DFT results

Crystal & Space group & System & expt. & Functional & Remark & Result \\
\hline
Ni2PtIrO8 & Cmm2 & - & - & HSE06 & the magnetic order is undecided & largest atom-resolved magnetic moment 1.08 Bohr magnetons; magnetization 0.00 T; energy of the lowest non-ferromagnetic order relative to the ferromagnetic state -16 meV per magnetic atom \\
KAs₂F₇ & P2₁/c, #14 & - & - & r2SCAN+rVV10 & - & occupation n_2p per F atom 5.6; F 2p-band center vs. VBM (occupied states) -3.47 eV \\
Fe₂Se₃S & Pm, #6 & - & - & r²SCAN & - & shortest Fe–S bond length 2.26 angstrom; shortest Fe–Se bond length 2.33 angstrom \\
hexagonal yttrium oxide & P3̄m1, #164 & silver atom occupying an yttrium lattice site, site fraction 1/12 & - & r²SCAN & - & unit cell dimension a 3.647 angstrom; lattice constant c 5.870 angstrom; ⟨d⟩ from the doped site to its 7 NNs 2.432 angstrom; lattice volume change on a per-atom basis -0.117 % \\
BiSnSe₃ & P2₁/m, #11 & - & - & HSE06 & - & calculated band gap 0.00 eV \\
HfZrFe₄ & F4̄3m, #216 & - & - & r²SCAN & metallic, and in good metals electrons carry most of the heat & bulk/shear modulus ratio 1.59; longitudinal sound velocity 5.34 km/s; transverse speed of sound 3.12 km/s; average speed of sound 3.46 km/s; characteristic Debye temperature Θ 421 K; minimum lattice thermal conductivity κ_min 1.1 W/m·K \\
CrCu₂ZnN & P4/mmm, #123 & - & - & HSE06 & - & net spin moment 0.61 Bohr magnetons per atom \\
Cu2In2SeS3 & C2 & Mg on Cu's site, in the growth that favours it most & - & r2SCAN with HSE06 band edges & - & formation energy with the Fermi level at midgap 0.20 eV \\
Cs₂AgCeCl₆ & Fm3̄m, #225 & - & - & r2SCAN+U & - & energy above hull (E_hull) 4 meV atom⁻¹; density ρ 3.69 g/cm³ \\
YSc₂Zn₆ & P6/mmm, #191 & - & - & r²SCAN & metallic, and in good metals electrons carry most of the heat & bulk/shear modulus ratio 1.53; longitudinal sound velocity 5.09 km/s; transverse speed of sound 3.01 km/s; average speed of sound 3.33 km/s; characteristic Debye temperature Θ 378 K; minimum lattice thermal conductivity κ_min 0.90 W/m·K \\
Ca2GaTcO6 & P21/c & - & - & r²SCAN & - & shortest Tc–O bond length 1.95 angstrom; shortest Ga–O bond length 1.96 angstrom; shortest Ca–O bond length 2.33 angstrom \\
HfNbCu₂Sn₄ & P4mm, #99 & - & - & r²SCAN & - & occupation n_5d per Hf atom 3.3; centre of gravity of the occupied Hf 5d states with respect to the Fermi energy -2.35 eV; occupation n_4d per Nb atom 4.5; centre of gravity of the occupied Nb 4d states with respect to the Fermi energy -2.16 eV; occupation n_3d per Cu atom 9.7; centre of gravity of the occupied Cu 3d states with respect to the Fermi energy -3.39 eV \\
ScAu₂In & Fm3̄m, #225 & - & - & linear response in r2SCAN & - & electron-phonon interaction constant λ 0.67 \\
Mg₂Ga₂Al & P4/mbm, #127 & - & - & r²SCAN & - & stiffness coefficient c11 105 GPa; stiffness coefficient c12 62.5 GPa; stiffness coefficient c13 29.8 GPa; stiffness coefficient c33 102 GPa; stiffness coefficient c44 24.3 GPa; stiffness coefficient c66 21.8 GPa \\
BaMg2P2 & P-3m1 & La on Ba's site, in the growth that favours it most & - & r2SCAN+rVV10 with HSE06 band edges & - & formation energy with the Fermi level at midgap -0.48 eV \\
germanium diselenide (GeSe₂) & Ibam, #72 & - & GeSe2 (phase not stated): refractive index = 2.65 (at 589 nm, least principal value) & r2SCAN+D4 with independent particles and HSE06's gap, at long wavelengths & - & Δn(ω→0) in the IPA 0.327; static refractive index in the independent-particle approximation 2.42 \\
SrDy₂CuO₅ & Pnma, #62 & - & - & r2SCAN+U & - & net non-4f magnetic moment 0.00 μB per formula unit \\
Sr₂PtGa₄Sn₂ & I4/mmm, #139 & - & - & r²SCAN & - & Sr 4d contribution to N(EF) in states per eV per Sr atom 0.37; Pt 5d contribution to N(EF) in states per eV per Pt atom 0.22; Ga 4s contribution to N(EF) in states per eV per Ga atom 0.072; Ga 4p contribution to N(EF) in states per eV per Ga atom 0.18; Sn 5s contribution to N(EF) in states per eV per Sn atom 0.045; Sn 5p contribution to N(EF) in states per eV per Sn atom 0.21 \\
BaCa₂Au₃ & Cmmm, #65 & - & - & r²SCAN & - & occupation n_5p per Ba atom 6.0; centre of gravity of the occupied Ba 5p states with respect to the Fermi energy -14.12 eV; occupation n_5d per Au atom 9.8; centre of gravity of the occupied Au 5d states with respect to the Fermi energy -4.68 eV \\
TiRh₂ & Pnma, #62 & - & - & r²SCAN & - & mean imaginary part of the interband dielectric function from 800 to 2500 nm 50 \\
YRh3Si2 & Imma & holes & - & r2SCAN+SOC & The undoped crystal's own electrons and holes change the coefficient by 10 μV/K or more up to 10²¹ per cm³ at 300 K, up to 10²¹ at 600 K and up to 10²¹ at 900 K, and the second set's often at heavier doping and lower temperature too. Those values hang on the overlap, and on giving electrons and holes the same relaxation time & thermopower S with 1e+18 carriers/cm³ at 600 K 14 μV/K; thermopower S with 1e+19 carriers/cm³ at 600 K 14 μV/K; thermopower S with 1e+20 carriers/cm³ at 600 K 14 μV/K; thermopower S with 1e+21 carriers/cm³ at 600 K 15 μV/K \\
Ge₂As₂Te₅ & P3̄m1, #164 & holes & - & r2SCAN+SOC & The undoped crystal's own electrons and holes change the coefficient by 10 μV/K or more up to 10¹⁸ per cm³ at 300 K, up to 10¹⁹ at 600 K and up to 10²⁰ at 900 K, and the second set's often at heavier doping and lower temperature too. Those values hang on the gap, and on giving electrons and holes the same relaxation time. r2SCAN usually makes a gap too narrow. HSE06 gives these bands a gap of 0.37 eV & highest power factor normalised by the relaxation time at 300 K 33 ×10¹⁰ W/(m K² s); highest power factor normalised by the relaxation time at 600 K 68 ×10¹⁰ W/(m K² s); highest power factor normalised by the relaxation time at 900 K 80 ×10¹⁰ W/(m K² s) \\
rock-salt KBr & Fm-3m & - & bulk modulus = 15.39 GPa (NaCl structure, 298 K, from single-crystal elastic constants) & LAK & - & K0 20 GPa \\
β-calcium nitride & - & native nitrogen interstitial & - & HSE06 & - & transition level ε(+1/0) measured from the VBM 1.17 eV; transition level ε(+1/0) measured down from the CBM 0.54 eV; transition level ε(0/-1) measured from the VBM 1.42 eV; transition level ε(0/-1) measured down from the CBM 0.30 eV \\